First-principles data

HfZr3N2 (P-3m1), (20-21) surface / r²SCAN / E_ads(F) from r2SCAN: -3.263 eV